First-principles data

tetragonal HfSiO4 (#141), Vac_O-P_Si
functional: HSE06
remark: some electrons of P_Si(-5) may be the host's own; P_Si(-5) may not be converged; some electrons of v_O(-3) may be the host's own
E_bind for Fermi level at the conduction band minimum (energy released on pairing): -0.80 eV

β-Si3N4, Hf_Si-C_Si
functional: HSE06
E_bind for Fermi level at the valence band maximum (energy released on pairing): 1.05 eV
E_bind for Fermi level in the middle of the gap (energy released on pairing): 0.78 eV
E_bind for neutral defects (energy released on pairing): 0.78 eV

alpha-Al2O3 (R-3c), F on O's site next to N on O's site
functional: PBE0
remark: F_O–N_O(+4) may not be converged; the host may rearrange around F_O–N_O(+4)
E_bind for (F_O–N_O)^4+ from F_O^+ + N_O^3+ (energy released on pairing): -0.98 eV

orthorhombic Si2N2O (#36), Vac_N-Al_Si
functional: HSE06
remark: Al_Si–v_N can rearrange into a lower defect; v_N can rearrange into a lower defect
E_bind for Fermi level at the conduction band minimum (energy released on pairing): -1.02 eV

β-Ga2O3 (C2/m), In on Ga's site next to S on O's site
functional: HSE06
E_bind for (In_Ga–S_O)^2+ from In_Ga^0 + S_O^2+ (energy released on pairing): -0.04 eV
E_bind for (In_Ga–S_O)^0 from In_Ga^0 + S_O^0 (energy released on pairing): -0.10 eV

monoclinic ZnGaInO4 (#10), Vac_Zn-Mg_Zn, an ordered alloy
functional: HSE06
remark: the host may rearrange around Mg_Zn–v_Zn(0); the host may rearrange around v_Zn(0)
E_bind for neutral defects (energy released on pairing): 0.06 eV

ordered Hf0.5Zr0.5O2 (#7), Mg_Hf-Ga_Hf, an ordered alloy
functional: PBE0
E_bind for (Ga_Hf–Mg_Hf)^3- from Ga_Hf^- + Mg_Hf^2- (energy released on pairing): -0.19 eV

alpha-quartz SiO2, Zr_Si-S_O
functional: PBE0
remark: the host may rearrange around S_O–Zr_Si(+2); S_O(+2) may not be converged; the host may rearrange around S_O(+2)
E_bind for (S_O–Zr_Si)^2+ from S_O^2+ + Zr_Si^0 (energy released on pairing): 2.22 eV

monoclinic ZrO2, F_O-Al_Zr
functional: PBE0
E_bind for (Al_Zr–F_O)^+ from Al_Zr^0 + F_O^+ (energy released on pairing): 0.18 eV
E_bind for (Al_Zr–F_O)^0 from Al_Zr^- + F_O^+ (energy released on pairing): 0.65 eV

cubic GaAs, Se_As-C_As
functional: r2SCAN
E_bind for (C_As–Se_As)^0 from C_As^- + Se_As^+ (energy released on pairing): 0.31 eV

cubic Y2O3 (#206), Vac_O-Si_Y
functional: PBE0
E_bind for (Si_Y–Vac_O)^3+ from Si_Y^+ + Vac_O^2+ (energy released on pairing): 0.83 eV
E_bind for (Si_Y–Vac_O)^2+ from Si_Y^+ + Vac_O^+ (energy released on pairing): 0.51 eV
E_bind for (Si_Y–Vac_O)^+ from Si_Y^+ + Vac_O^0 (energy released on pairing): 0.70 eV
E_bind for (Si_Y–Vac_O)^- from Si_Y^- + Vac_O^0 (energy released on pairing): 0.93 eV

2H-WSe2, H_i-O_Se
functional: HSE06
E_bind for Fermi level at the valence band maximum (energy released on pairing): 0.24 eV
E_bind for Fermi level in the middle of the gap (energy released on pairing): 0.24 eV
E_bind for Fermi level at the conduction band minimum (energy released on pairing): 0.13 eV
E_bind for neutral defects (energy released on pairing): 0.10 eV

4H-SiC, C_i-S_C
functional: HSE06
E_bind for (S_C–C_i)^+ from S_C^2+ + C_i^- (energy released on pairing): 1.14 eV

cubic CaF2 (#225), Vac_Ca-O_F
functional: PBE0
remark: O_F–v_Ca can rearrange into a lower defect
E_bind for (O_F–Vac_Ca)^2- from O_F^0 + Vac_Ca^2- (energy released on pairing): 0.25 eV

wurtzite GaN, Li_i-Zn_Ga
functional: HSE06
E_bind for Fermi level at the valence band maximum (energy released on pairing): 0.40 eV
E_bind for Fermi level in the middle of the gap (energy released on pairing): 0.74 eV
E_bind for Fermi level at the conduction band minimum (energy released on pairing): 0.74 eV
E_bind for neutral defects (energy released on pairing): 3.60 eV

monoclinic HfO2 (P21/c), Sc on Hf's site next to Sr on Hf's site
functional: HSE06
E_bind for (Sc_Hf–Sr_Hf)^3- from Sc_Hf^- + Sr_Hf^2- (energy released on pairing): -0.33 eV

A-La2O3, Sr_La-Al_La
functional: PBE0
remark: the host may rearrange around Al_La–Sr_La(+1)
E_bind for (Al_La–Sr_La)^+ from Al_La^+ + Sr_La^0 (energy released on pairing): 0.47 eV

wurtzite AlN, Vac_Al-C_N
functional: HSE06
remark: C_N–v_Al(+5) can rearrange into a lower defect; C_N–v_Al(+5) may not be converged; C_N–v_Al can rearrange into a lower defect; C_N(+4) may not be converged; v_Al can rearrange into a lower defect
E_bind for (C_N–Vac_Al)^5+ from C_N^4+ + Vac_Al^+ (energy released on pairing): 6.82 eV

B1 MgO, B_Mg-Al_Mg
functional: PBE0
remark: Al_Mg–B_Mg can rearrange into a lower defect
E_bind for (Al_Mg–B_Mg)^2+ from Al_Mg^+ + B_Mg^+ (energy released on pairing): -0.01 eV
E_bind for (Al_Mg–B_Mg)^+ from Al_Mg^+ + B_Mg^0 (energy released on pairing): 0.25 eV

bixbyite In2O3 (#206), C_O-Al_In
functional: HSE06
remark: the host may rearrange around C_O(+4)
E_bind for (Al_In–C_O)^4+ from Al_In^0 + C_O^4+ (energy released on pairing): 0.90 eV

2H-WS2 (#194), Re_W-O_S
functional: HSE06
remark: the donor level of Re_W is probably too deep
E_bind for Fermi level at the valence band maximum (energy released on pairing): -0.25 eV
E_bind for Fermi level in the middle of the gap (energy released on pairing): -0.25 eV
E_bind for Fermi level at the conduction band minimum (energy released on pairing): -0.19 eV
E_bind for neutral defects (energy released on pairing): -0.16 eV

CuAu-I ordered In0.5Ga0.5As (#115), Si_In-Be_Ga, an ordered alloy
functional: HSE06
E_bind for (Be_Ga–Si_In)^0 from Be_Ga^- + Si_In^+ (energy released on pairing): 0.24 eV

wurtzite BeO, Vac_O-B_Be
functional: r2SCAN
remark: B_Be–v_O can rearrange into a lower defect
E_bind for (B_Be–Vac_O)^3+ from B_Be^+ + Vac_O^2+ (energy released on pairing): -1.20 eV
E_bind for (B_Be–Vac_O)^+ from B_Be^+ + Vac_O^0 (energy released on pairing): 0.22 eV
E_bind for (B_Be–Vac_O)^- from B_Be^- + Vac_O^0 (energy released on pairing): 1.65 eV